compound & space group & case & theory & remark & result \\
\hline
AgBa$_{4}$O$_{12}$Sb$_{3}$ & Im$\bar{3}$m, #229 & - & r2SCAN & - & mean phonon frequency (Ag) 130 cm-1; mean phonon frequency (Ba) 97 cm-1; mean phonon frequency (Sb) 224 cm-1; mean phonon frequency (O) 360 cm-1 \\
F$_{6}$KRuTl & I$\bar{4}$m2, #119 & - & r2SCAN & - & theoretical least direct gap 0.76 eV; theoretical band gap with spin-orbit coupling 0.65 eV \\
CuNi$_{6}$Rh & Fmmm, #69 & - & HSE06 & - & theoretical band gap 0.00 eV \\
monoclinic gallium(III) oxide & - & sulfur replacing oxygen paired with aluminum replacing gallium & HSE06 & Al_Ga–S_O(+6) can rearrange into a lower defect; Al_Ga–S_O(+6) may not be converged; the host may rearrange around Al_Ga–S_O(+6) & metastable transition level above valence band (+6/+5) 0.90 eV; metastable transition level below conduction band (+6/+5) 3.28 eV \\